Computed values

Task: estimate the DFT (PBEsol) result for Nb8Mn (I4/mmm, tetragonal).
Answer: volume of the unit cell (18 atoms) 300.4 Å³

Task: estimate the PBE+U result for MnPS3 (C2/m, monoclinic).
Answer: volume of the unit cell 492.8 Å³ and number of formula units Z 4

Task: estimate the DFT (r2SCAN) result for PbSn5Se5S (Cm).
Answer: volume of the unit cell (24 atoms) 666.8 Å³

Q: What does PET-MAD-S 1.6 (machine-learned potential) give for Li3Sc3Ag3Al2Ga (Imm2, orthorhombic)?
A: The volume of the unit cell is 407.2 Å³ and the number of formula units Z is 2.

Q: What does DFT (PBEsol) give for Sr5CaAg4Zn2 (C2/m, monoclinic)?
A: The volume of the unit cell (24 atoms) is 660.2 Å³ and the volume per atom is 27.51 Å³.

Q: What does r2SCAN+rVV10 give for CdTe2 (R-3m, rhombohedral)?
A: The volume of the unit cell (hexagonal axes, Z = 3) is 306.4 Å³.

Q: What does LC-ωPBE give for Ba2ScFeO6 (Fm-3m, cubic) (remark: not the ground state)?
A: The volume of the unit cell (Z = 4) is 499.3 Å³ and the volume per atom is 12.48 Å³.

Task: estimate the DFT (PBE) result for ordered InP0.6As0.4 (I-4m2, tetragonal).
Answer: volume of the unit cell 562.4 Å³ and number of atoms in the cell 20

Q: What does r2SCAN+rVV10 give for MgGa2Br8 (I-4m2, tetragonal)?
A: The volume of the unit cell is 706.9 Å³, the number of atoms in the cell is 22 and the volume per atom is 32.13 Å³.

Q: What does DFT (r2SCAN) give for Ba3Hf2PbO9 (P-3m1, trigonal)?
A: The volume of the unit cell is 223.9 Å³ and the number of formula units Z is 1.

Q: What does DFT (r2SCAN) give for Pr5As4S (I4/m, tetragonal)?
A: The volume of the unit cell is 551.0 Å³ and the number of formula units Z is 2.

Q: What does PET-OMAD-S (machine-learned potential) give for HgWO4 (I41/a)?
A: The volume of the unit cell is 309.5 Å³, the number of formula units Z is 4 and the volume per atom is 12.90 Å³.

Q: What does PET-OMAD-S (machine-learned potential) give for WSO2 (P4/mmm, tetragonal)?
A: The volume of the unit cell is 67.58 Å³, the number of atoms in the cell is 4 and the volume per atom is 16.89 Å³.

Q: What does DFT (r2SCAN) give for SnSi3C (Imm2, orthorhombic)?
A: The volume of the unit cell (Z = 4) is 367.2 Å³.

Task: estimate the DFT (r2SCAN) result for MgAg2Au9 (P4/mmm, tetragonal).
Answer: volume of the unit cell 208.4 Å³ and number of atoms in the cell 12

Task: estimate the PET-OMAD-S (machine-learned potential) result for GaAlBi2 (P-4m2).
Answer: volume of the unit cell 127.6 Å³ and number of atoms in the cell 4

Q: What does HISS give for TaNbC2 (P-6m2, hexagonal)?
A: The volume of the unit cell is 51.37 Å³ and the number of formula units Z is 1.

Task: estimate the BLYP result for YCuNiP2 (I-4m2, tetragonal).
Answer: volume of the unit cell (Z = 2) 159.9 Å³ and volume per atom 15.99 Å³

Task: estimate the MACE-MPA-0 (machine-learned potential) result for Hf2VRh (P4/mmm, tetragonal).
Answer: volume of the unit cell 70.80 Å³ and number of formula units Z 1

Task: estimate the vdW-DF-cx result for HfTiMnAu (P4mm, tetragonal).
Answer: volume of the unit cell (4 atoms) 63.33 Å³

Task: estimate the OFR2 result for Ti2NP (P6_3/mmc, hexagonal).
Answer: volume of the unit cell (Z = 2) 96.28 Å³

Q: What does DFT (r2SCAN) give for MoPdPt6 (P4/mmm)?
A: The volume of the unit cell (8 atoms) is 121.4 Å³.

Q: What does PET-OMAD-S (machine-learned potential) give for BaYAgSSe2 (Cmcm, orthorhombic)?
A: The volume of the unit cell is 597.3 Å³ and the number of formula units Z is 4.

Q: What does r2SCAN+U give for Li4Co3O7 (P1, triclinic)?
A: The volume of the unit cell is 113.0 Å³ and the number of formula units Z is 1.